Calculated properties

PtSSe (P2$_{1}$/m, no. 11) was studied in r²SCAN+rVV10, where its average second-order on-site IFC of Pt atoms equals 317 N/m, its average second-order on-site IFC of Se atoms equals 172 N/m and its average second-order on-site IFC of S atoms equals 166 N/m.
GdCo3B2 (P6/mmm) was studied in r2SCAN meta-GGA, where its average second-order on-site IFC of Gd atoms equals 148 N/m, its average second-order on-site IFC of Co atoms equals 212 N/m and its average second-order on-site IFC of B atoms equals 167 N/m.
Bi$_{2}$CuO$_{6}$Pt (P2$_{1}$/c, no. 14) was studied in r2SCAN meta-GGA, where its average second-order on-site IFC of Bi atoms equals 178 N/m, its average second-order on-site IFC of Cu atoms equals 178 N/m, its average second-order on-site IFC of Pt atoms equals 632 N/m and its average second-order on-site IFC of O atoms equals 175 N/m.
Within r2SCAN meta-GGA, AgBiCl$_{2}$S (Cmcm, no. 63) is found to have an average second-order on-site IFC of Ag atoms of 53 N/m, an average second-order on-site IFC of Bi atoms of 96 N/m, an average second-order on-site IFC of S atoms of 127 N/m and an average second-order on-site IFC of Cl atoms of 47 N/m.
Within r2SCAN meta-GGA, BeCd$_{4}$S$_{5}$ (I-4, no. 82) is found to have an average second-order on-site IFC of Cd atoms of 97 N/m, an average second-order on-site IFC of Be atoms of 112 N/m and an average second-order on-site IFC of S atoms of 136 N/m.
BaO$_{6}$TeZr (P-31c, no. 163) was studied in r2SCAN meta-GGA, where its average second-order on-site IFC of Ba atoms equals 79 N/m, its average second-order on-site IFC of Zr atoms equals 370 N/m, its average second-order on-site IFC of Te atoms equals 737 N/m and its average second-order on-site IFC of O atoms equals 215 N/m.
CeN$_{5}$Y$_{4}$ (I4/m, no. 87) was studied in r2SCAN meta-GGA, where its average second-order on-site IFC of Ce atoms equals 226 N/m, its average second-order on-site IFC of Y atoms equals 190 N/m and its average second-order on-site IFC of N atoms equals 122 N/m.
Cu$_{2}$Nd$_{2}$O$_{5}$ (Pbam, no. 55) was studied in r2SCAN meta-GGA, where its average second-order on-site IFC of Nd atoms equals 176 N/m, its average second-order on-site IFC of Cu atoms equals 251 N/m and its average second-order on-site IFC of O atoms equals 156 N/m.
Within r2SCAN meta-GGA, Ba$_{3}$InO$_{6}$Rh (R-3c, no. 167) is found to have an average second-order on-site IFC of Ba atoms of 110 N/m, an average second-order on-site IFC of In atoms of 227 N/m, an average second-order on-site IFC of Rh atoms of 479 N/m and an average second-order on-site IFC of O atoms of 142 N/m.
Within r2SCAN meta-GGA, Ba$_{3}$MgO$_{8}$Si$_{2}$ (P-3, no. 147) is found to have an average second-order on-site IFC of Ba atoms of 116 N/m, an average second-order on-site IFC of Mg atoms of 130 N/m, an average second-order on-site IFC of Si atoms of 723 N/m and an average second-order on-site IFC of O atoms of 248 N/m.
MnSc2Se4 (C2/m) was studied in r2SCAN meta-GGA, where its average second-order on-site IFC of Mn atoms equals 61 N/m, its average second-order on-site IFC of Sc atoms equals 120 N/m and its average second-order on-site IFC of Se atoms equals 103 N/m.
AsPdS (P2$_{1}$3, no. 198) was studied in r2SCAN meta-GGA, where its average second-order on-site IFC of Pd atoms equals 143 N/m, its average second-order on-site IFC of As atoms equals 167 N/m and its average second-order on-site IFC of S atoms equals 128 N/m.
PtGeS3 (C2/m) was studied in r²SCAN+rVV10, where its average second-order on-site IFC of Pt atoms equals 250 N/m, its average second-order on-site IFC of Ge atoms equals 255 N/m and its average second-order on-site IFC of S atoms equals 181 N/m.